Task: estimate the DFT-r2SCAN result for Ca₂PdGa₃Al₄ in P4̄m2.
Answer: plasma frequency 4.40 eV, square root of the mean-square Fermi velocity 7.27 ×10⁵ m/s, figure of merit ρ0λ 19.6 ×10⁻¹⁶ Ω m², minimum plasma frequency 2.70 eV, largest principal value of ωp 5.04 eV and figure of merit ρλ along the optimal transport axis 15.5 ×10⁻¹⁶ Ω m²

Q: What does DFT-r2SCAN give for YRhCuSi₂ in I4̄m2?
A: The lightness (L*) is 74, the CIELAB a* (+ red, − green) is 2, the CIELAB b* is 11 and the chroma in the CIE L*a*b* colour space is 12.

Q: What does DFT-r2SCAN give for YPdAu2 in Fmmm?
A: The absorptive part of the interband relative permittivity at 3 eV is 13 and the absorptive part of the interband relative permittivity at 5 eV is 7.0.

Task: estimate the DFT-r2SCAN result for Y₄GeAs₂Se in P2/m.
Answer: shortest Y–As bond length 2.87 angstrom, shortest Y–Ge bond length 2.89 angstrom and shortest Y–Se bond length 2.94 angstrom

Q: What does DFT-HSE06 give for Li₂AgIBr₂ in Cmc2₁?
A: The theoretical bandgap is 4.22 eV.

Q: What does r2SCAN+rVV10 give for Cs2KAuO2 in P42/mnm?
A: The per-atom electron population of the occupied Cs(5p) states is 5.9, the occupied Cs 5p band centre relative to the VBM is -8.57 eV, the per-atom electron population of the occupied K(3p) states is 5.9, the occupied K 3p band centre relative to the VBM is -14.68 eV, the per-atom electron population of the occupied Au(5d) states is 9.4 and the occupied Au 5d band centre relative to the VBM is -3.48 eV.

Task: estimate the r2SCAN and HSE06 result for Y₃RuO₇ in Amm2 (remark: signs depend on the cell's orientation).
Answer: d15 1.5 pC/N, d24 -1.1 pC/N, d31 9.9 pC/N, d32 3.1 pC/N and d33 -31.9 pC/N

Task: estimate the r2SCAN+U result for CuNiSnO₄ in Imma.
Answer: largest sphere-integrated spin magnetisation 1.68 Bohr magnetons and energy of the lowest competing magnetic order relative to the lowest altermagnetic order -14 meV per magnetic atom

Q: What does DFT-HSE06 give for BaIr4In6 in I-42m (remark: doubtful: it includes the strain energy of another functional's geometry)?
A: The formation enthalpy is -0.30 eV atom⁻¹.

Task: estimate the r2SCAN + SOC result for negative charge carriers (e⁻) in Ru₂TiGe in Fm3̄m (remark: The undoped crystal's own electrons and holes change the coefficient by 10 μV/K or more up to 10¹⁹ per cm³ at 300 K, up to 10²⁰ at 600 K and up to 10²¹ at 900 K, and the second set's often at heavier doping and lower temperature too. Those values, of which some even have their sign reversed, hang on the gap, and on giving electrons and holes the same relaxation time. HSE06 gives these bands a gap of 0.69 eV).
Answer: (S²σ/τ)_max at T = 300 K 18 ×10¹⁰ W/(m K² s), (S²σ/τ)_max at T = 600 K 59 ×10¹⁰ W/(m K² s) and (S²σ/τ)_max at T = 900 K 89 ×10¹⁰ W/(m K² s)

Task: estimate the r2SCAN+rVV10 result for orthorhombic Ru₅Si₃(010) on a tetragonal magnesium silicon arsenide (110) substrate.
Answer: shortest distance across the interface 2.33 angstrom and interface dipole (ID) 0.0905 eV

Q: What does DFT-r2SCAN give for NbMoGaC in P3̄m1?
A: The mean imaginary part of the interband dielectric function from 800 to 2500 nm is 30.